Task: estimate the r2SCAN result for WAlO4 (Cmmm) (-4.5% uniaxial strain along [001]).
Answer: longest distance from O to its first shell of neighbours 1.988 Å and mean transverse strain 1.179 %